Computed values

Calculations on indium nitride [Pbam] (temperature: 300) with Boltzmann equation in PET-MAD, on a structure that the potential relaxed and DFT didn't (remark: without scattering by electrons) yield a lattice contribution to the thermal conductivity along b at 300 K (Boltzmann transport, ML interatomic potential) of 52.96 W/m·K and a lattice contribution to the c-axis thermal conductivity at 300 K from Boltzmann transport theory with a machine learning potential (MLP) of 68.85 W/m·K. Measurements on InN (wurtzite, P63mc) find a thermal conductivity of 1 W/(cm K) (300 K). Calculations on NiGeO3 [C2/c] (temperature: 300) with Boltzmann equation in PET-OMat, on a structure that the potential relaxed and DFT didn't (remark: without scattering by spins) yield a lattice contribution to the thermal conductivity along b at 300 K (Boltzmann transport, ML interatomic potential) of 8.40 W/m·K and a lattice contribution to the c-axis thermal conductivity at 300 K from Boltzmann transport theory with a machine learning potential (MLP) of 13.17 W/m·K.